- Ca5Cr3O13 [P63/m, #176], double counting: following, bands: pbesol, kelvin: 600: PBEsol+DMFT at 600 K magnetic-ion contribution to the states at the poorer edge of the DMFT gap (0 if there is no gap or a wide band sets it) 0.00 %, electronic heat capacity coefficient by DMFT 128 mJ/(mol K²)
- Ta2Mn3Fe [Cmcm, #63]: PBEsol+DMFT at 600 K with a fixed double counting magnetic-ion contribution to the states at the poorer edge of the DMFT gap (0 if there is no gap or a wide band sets it) 0.00 %, electronic heat capacity coefficient by DMFT 49.2 mJ/(mol K²)
- TiW7 [Im-3m, #229]: PBEsol+DMFT at 600 K with a fixed double counting magnetic-ion contribution to the states at the poorer edge of the DMFT gap (0 if there is no gap or a wide band sets it) 0.00 %, electronic heat capacity coefficient by DMFT 6.16 mJ/(mol K²)
- TiVGeC [P63mc], double counting: fixed, bands: r2scan, kelvin: 600: r²SCAN+DMFT at 600 K with a fixed double counting magnetic-ion contribution to the states at the poorer edge of the DMFT gap (0 if there is no gap or a wide band sets it) 0.00 %, electronic heat capacity coefficient by DMFT 11.00 mJ/(mol K²)
- Ti5Sn [Cmmm]: PBEsol+DMFT at 600 K with a fixed double counting magnetic-ion contribution to the states at the poorer edge of the DMFT gap (0 if there is no gap or a wide band sets it) 0.00 %, electronic heat capacity coefficient by DMFT 18.78 mJ/(mol K²)
- Mg3VNiCu [F-43m, #216], double counting: fixed, bands: r2scan, kelvin: 600: r²SCAN+DMFT at 600 K with a fixed double counting magnetic-ion contribution to the states at the poorer edge of the DMFT gap (0 if there is no gap or a wide band sets it) 0.00 %, electronic heat capacity coefficient by DMFT 19.8 mJ/(mol K²)
- V3CAs [Cmcm, #63]: r²SCAN+DMFT at 600 K with a fixed double counting magnetic-ion contribution to the states at the poorer edge of the DMFT gap (0 if there is no gap or a wide band sets it) 0.00 %, electronic heat capacity coefficient by DMFT 9.90 mJ/(mol K²)
- TiVZn4 [F-43m], double counting: fixed, bands: r2scan, kelvin: 600: r²SCAN+DMFT at 600 K with a fixed double counting magnetic-ion contribution to the states at the poorer edge of the DMFT gap (0 if there is no gap or a wide band sets it) 0.00 %, electronic heat capacity coefficient by DMFT 27.0 mJ/(mol K²)
- V7W2Mo2 [C2/m]: r²SCAN+DMFT at 600 K with a fixed double counting magnetic-ion contribution to the states at the poorer edge of the DMFT gap (0 if there is no gap or a wide band sets it) 0.00 %, electronic heat capacity coefficient by DMFT 34.9 mJ/(mol K²)
- Ti8C5 [R-3m]: PBEsol+DMFT at 600 K with a fixed double counting magnetic-ion contribution to the states at the poorer edge of the DMFT gap (0 if there is no gap or a wide band sets it) 0.00 %, electronic heat capacity coefficient by DMFT 6.9 mJ/(mol K²)
- NiCoS4 [P21/c, #14]: PBEsol+DMFT at 600 K with a fixed double counting magnetic-ion contribution to the states at the poorer edge of the DMFT gap (0 if there is no gap or a wide band sets it) 0.00 %, electronic heat capacity coefficient by DMFT 25.92 mJ/(mol K²)
- Sr3Ni8B8 [P-1, #2], double counting: fixed, bands: pbesol, kelvin: 600: PBEsol+DMFT at 600 K with a fixed double counting magnetic-ion contribution to the states at the poorer edge of the DMFT gap (0 if there is no gap or a wide band sets it) 0.00 %, electronic heat capacity coefficient by DMFT 17 mJ/(mol K²)
- FeRh5Al6 [Immm, #71]: PBEsol+DMFT at 600 K with a fixed double counting magnetic-ion contribution to the states at the poorer edge of the DMFT gap (0 if there is no gap or a wide band sets it) 0.00 %, electronic heat capacity coefficient by DMFT 5.34 mJ/(mol K²)
- Ni2PdCu2 [I4/mmm, #139], double counting: fixed, bands: r2scan, kelvin: 600: r²SCAN+DMFT at 600 K with a fixed double counting magnetic-ion contribution to the states at the poorer edge of the DMFT gap (0 if there is no gap or a wide band sets it) 0.00 %, electronic heat capacity coefficient by DMFT 33.0 mJ/(mol K²)
- Ti3Mn2 [I4/mmm, #139], double counting: fixed, bands: r2scan, kelvin: 600: r²SCAN+DMFT at 600 K with a fixed double counting magnetic-ion contribution to the states at the poorer edge of the DMFT gap (0 if there is no gap or a wide band sets it) 0.00 %, electronic heat capacity coefficient by DMFT 15 mJ/(mol K²)
- V3Al2C [P4132]: PBEsol+DMFT at 600 K with a fixed double counting magnetic-ion contribution to the states at the poorer edge of the DMFT gap (0 if there is no gap or a wide band sets it) 0.00 %, electronic heat capacity coefficient by DMFT 8.76 mJ/(mol K²)
- CoNi3Al4 [Im-3m, #229], double counting: fixed, bands: r2scan, kelvin: 600: r²SCAN+DMFT at 600 K with a fixed double counting magnetic-ion contribution to the states at the poorer edge of the DMFT gap (0 if there is no gap or a wide band sets it) 0.00 %, electronic heat capacity coefficient by DMFT 14.4 mJ/(mol K²)
- Ti5TaC6 [C2/m]: r²SCAN+DMFT at 600 K with a fixed double counting magnetic-ion contribution to the states at the poorer edge of the DMFT gap (0 if there is no gap or a wide band sets it) 0.00 %, electronic heat capacity coefficient by DMFT 5.4 mJ/(mol K²)
- Ti3VMn2C [Fd-3m, #227], double counting: fixed, bands: pbesol, kelvin: 600: PBEsol+DMFT at 600 K with a fixed double counting magnetic-ion contribution to the states at the poorer edge of the DMFT gap (0 if there is no gap or a wide band sets it) 0.00 %, electronic heat capacity coefficient by DMFT 21 mJ/(mol K²)
- Y3Fe4B4H2 [I4/mmm, #139], double counting: fixed, bands: pbesol, kelvin: 600: PBEsol+DMFT at 600 K with a fixed double counting magnetic-ion contribution to the states at the poorer edge of the DMFT gap (0 if there is no gap or a wide band sets it) 0.00 %, electronic heat capacity coefficient by DMFT 62 mJ/(mol K²)
- CoSn8 [P-62m, #189]: PBEsol+DMFT at 600 K with a fixed double counting magnetic-ion contribution to the states at the poorer edge of the DMFT gap (0 if there is no gap or a wide band sets it) 0.00 %, electronic heat capacity coefficient by DMFT 13.5 mJ/(mol K²)
- NdNiC [P42/mmc, #131]: PBEsol+DMFT at 600 K with a fixed double counting (remark: 4f levels left out) magnetic-ion contribution to the states at the poorer edge of the DMFT gap (0 if there is no gap or a wide band sets it) 0.00 %, electronic heat capacity coefficient by DMFT 2.7 mJ/(mol K²)
- MgFe3Cu2Al4 [P4/mmm], double counting: fixed, bands: pbesol, kelvin: 600: PBEsol+DMFT at 600 K with a fixed double counting magnetic-ion contribution to the states at the poorer edge of the DMFT gap (0 if there is no gap or a wide band sets it) 0.00 %, electronic heat capacity coefficient by DMFT 44 mJ/(mol K²)
- Ti10Si3As3 [P-62m, #189]: r²SCAN+DMFT at 600 K with a fixed double counting magnetic-ion contribution to the states at the poorer edge of the DMFT gap (0 if there is no gap or a wide band sets it) 0.00 %, electronic heat capacity coefficient by DMFT 27.4 mJ/(mol K²)
- PrMg2Ni [Cmcm, #63]: r²SCAN+DMFT at 600 K with a fixed double counting (remark: 4f levels left out) magnetic-ion contribution to the states at the poorer edge of the DMFT gap (0 if there is no gap or a wide band sets it) 0.00 %, electronic heat capacity coefficient by DMFT 6.52 mJ/(mol K²)
- ZrFe4As2 [P42/mnm, #136]: PBEsol+DMFT at 600 K with a fixed double counting magnetic-ion contribution to the states at the poorer edge of the DMFT gap (0 if there is no gap or a wide band sets it) 0.00 %, electronic heat capacity coefficient by DMFT 112.0 mJ/(mol K²)
- CaCu5-type ThNi5: PBEsol+DMFT at 600 K with a fixed double counting magnetic-ion contribution to the states at the poorer edge of the DMFT gap (0 if there is no gap or a wide band sets it) 0.00 %, electronic heat capacity coefficient by DMFT 34.8 mJ/(mol K²); vs expt.: Sommerfeld coefficient 38.28 mJ/(mol K²) (Haucke compound, polycrystal, low-temperature calorimetry)
- TmCoSi2 [Cmcm]: PBEsol+DMFT at 600 K with a fixed double counting (remark: 4f levels left out) magnetic-ion contribution to the states at the poorer edge of the DMFT gap (0 if there is no gap or a wide band sets it) 0.00 %, electronic heat capacity coefficient by DMFT 4.84 mJ/(mol K²)
- Ni4Pt3 [R3, #146]: r²SCAN+DMFT at 600 K with a fixed double counting magnetic-ion contribution to the states at the poorer edge of the DMFT gap (0 if there is no gap or a wide band sets it) 0.00 %, electronic heat capacity coefficient by DMFT 49.7 mJ/(mol K²)
- Ti3C2N [Immm, #71]: PBEsol+DMFT at 600 K with a fixed double counting magnetic-ion contribution to the states at the poorer edge of the DMFT gap (0 if there is no gap or a wide band sets it) 0.00 %, electronic heat capacity coefficient by DMFT 3.90 mJ/(mol K²)
- PrCoSi [P4/nmm, #129]: PBEsol+DMFT at 600 K with a fixed double counting (remark: 4f levels left out) magnetic-ion contribution to the states at the poorer edge of the DMFT gap (0 if there is no gap or a wide band sets it) 0.00 %, electronic heat capacity coefficient by DMFT 11.04 mJ/(mol K²)
- Ta4AlC3 MAX phase: PBEsol+DMFT at 600 K with a fixed double counting magnetic-ion contribution to the states at the poorer edge of the DMFT gap (0 if there is no gap or a wide band sets it) 0.00 %, electronic heat capacity coefficient by DMFT 7.04 mJ/(mol K²)